First-principles data

| compound | space group | functional | remark | result |
|---|---|---|---|---|
| La2Ir | Pnma | r2SCAN | - | permittivity at 633 nm (ε1) -4.5; permittivity at 633 nm (ε2) 12 |
| SnSrS₂ | Pm | WC | doubtful: the gap is so narrow that the bands may be crossed or inverted | computed smallest direct gap 0.111 eV |
| Ge₂SnS₃ | P3̄m1 | WC | - | volume 21 Å³ per atom |
| AlLaF₆ | Fm3̄m | r2SCAN | - | computed least direct gap 7.24 eV |